Within hybrid DFT (HSE06), BaGe4O9 [P321] is found to have a calculated E_g (direct) of 5.20 eV.
Within hybrid DFT (HSE06), Ba2HCl2F [P4/nmm] is found to have a calculated E_g (direct) of 5.01 eV and a calculated band-gap energy (incl. SOC) of 4.86 eV.
Within DFT (r2SCAN), Ge2N [P-1] is found to have a calculated E_g (direct) of 1.00 eV.
Within hybrid DFT (HSE06), BiSb3S6 [P21/m] is found to have a calculated E_g (direct) of 1.50 eV, a calculated band-gap energy (incl. SOC) of 1.24 eV and a calculated lowest direct energy gap with spin–orbit effects of 1.35 eV.
SrAg2SiSe4 [I222] was studied in hybrid DFT (HSE06), where its calculated E_g (direct) equals 1.56 eV, its calculated band-gap energy (incl. SOC) equals 1.01 eV, its theoretical density equals 5.29 g/cm^3 and its decomposition energy ΔE_d (compound minus competing phases) equals -6 meV atom⁻¹.
Within hybrid DFT (HSE06), In7Te8Cl5 [P1] is found to have a calculated E_g (direct) of 1.21 eV and a calculated band-gap energy (incl. SOC) of 1.03 eV.
Within r²SCAN+U, Rb2NpW3O12 [R-3m] is found to have a calculated E_g (direct) of 1.60 eV and a calculated band-gap energy (incl. SOC) of 1.14 eV.
LaZnSnH [P3m1] was studied in hybrid DFT (HSE06), where its calculated E_g (direct) equals 0.87 eV, its theoretical density equals 6.80 g/cm^3 and its decomposition energy ΔE_d (compound minus competing phases) equals -59 meV atom⁻¹.